r²SCAN gives TiRuB (Pbam) a theoretical band gap of 0.00 eV.